Within PET-OMat-S (machine-learned potential), ordered RuGe0.5Sn0.5 (P4/mmm) is found to have a volume of the unit cell (4 atoms) of 62.07 Å³ and a volume per atom of 15.52 Å³.
Within r²SCAN, Hf3Ru3GeSi2 (P-62m) is found to have a volume of the unit cell (Z = 1) of 142.2 Å³.
Within r2SCAN+rVV10, CaZnPI (R-3m) is found to have a volume of the unit cell (hexagonal axes, 24 atoms) of 617.3 Å³ and a volume per atom of 25.72 Å³.
Within GGA-PBEsol, Ge5SSe2Te2 (R3m) is found to have a volume of the unit cell (hexagonal axes) of 690.5 Å³ and a number of atoms in the cell of 30.
Within HSE, HfPt5Al4 (P4/mmm) is found to have a volume of the unit cell of 151.1 Å³ and a number of formula units Z of 1.
NaNi2O4 (R-3m) was studied in r2SCAN+rVV10, where its volume of the unit cell (hexagonal axes) equals 451.9 Å³, its number of formula units Z equals 6 and its volume per atom equals 10.76 Å³.
Within SevenNet-l3i5 (machine-learned potential), Ca2LuPt7P3 (I-4m2) is found to have a volume of the unit cell of 460.6 Å³ and a number of atoms in the cell of 26.
Within PET-MAD-S 1.6 (machine-learned potential), YTiRuAg (P4mm) is found to have a volume of the unit cell of 75.02 Å³ and a number of atoms in the cell of 4.
Within HISS, L12 Fe3Ga is found to have a volume of the unit cell of 51.36 Å³ and a number of formula units Z of 1.
Mn15SnO24 (R-3) was studied in r2SCAN+U, where its volume of the unit cell (hexagonal axes, 120 atoms) equals 1300 Å³.
GeReO4 (Cmmm) was studied in r²SCAN, where its volume of the unit cell (Z = 2) equals 123.2 Å³.
Cs2LiSbCl6 (Fm-3m) was studied in r2SCAN+rVV10, where its volume of the unit cell equals 1130 Å³ and its number of formula units Z equals 4.
Sb6S3Se2Te4 (Cm) was studied in HSE06+D3, where its volume of the unit cell equals 863.8 Å³ and its number of formula units Z equals 2.
KNaCdTe2 (P3m1) was studied in r2SCAN+rVV10, where its volume of the unit cell equals 168.1 Å³, its number of atoms in the cell equals 5 and its volume per atom equals 33.62 Å³.
Within PET-OMat-S (machine-learned potential), ZrW (Cmmm) is found to have a volume of the unit cell of 74.45 Å³, a number of formula units Z of 2 and a volume per atom of 18.61 Å³.
CdIn (P-6m2) was studied in GGA-PBE, where its volume of the unit cell (2 atoms) equals 51.34 Å³.
RuSn (Pm-3m) was studied in PET-OMat-S (machine-learned potential), where its volume of the unit cell (Z = 1) equals 34.01 Å³ and its volume per atom equals 17.01 Å³.
CoPt4Ni4 (I4/mmm) was studied in PET-OMat-S (machine-learned potential), where its volume of the unit cell equals 237.2 Å³ and its number of formula units Z equals 2.
CsYbI3 (Pnma) was studied in r2SCAN+rVV10, where its volume of the unit cell (Z = 4) equals 882.6 Å³ and its volume per atom equals 44.13 Å³.
Within SevenNet-0 (machine-learned potential), Cd3S2Te (P3m1) is found to have a volume of the unit cell (Z = 1) of 176.1 Å³.
Hg4Zn3BeSe8 (P1) was studied in r2SCAN+rVV10, where its volume of the unit cell (Z = 1) equals 393.0 Å³.
θ-Al2O3 was studied in BEEF-vdW, where its volume of the unit cell (Z = 4) equals 193.7 Å³.
VCr3Ru4 (Im-3m) was studied in GGA-PBEsol, where its volume of the unit cell equals 206.0 Å³ and its number of formula units Z equals 2.
NaLaZr2O6 (I-42m) was studied in GGA-PBE, where its volume of the unit cell equals 276.0 Å³ and its number of atoms in the cell equals 20.